Computed values

Rb5NpO6 [C2/m]
functional: r2SCAN meta-GGA
elastic stiffness constant C46: -2.6 GPa